- Sr<sub>3</sub>GaP<sub>3</sub> in Cmce, no. 64: r²SCAN+rVV10 specific heat capacity at constant volume c<sub>V</sub> (T = 298 K) 0.384 J g⁻¹ K⁻¹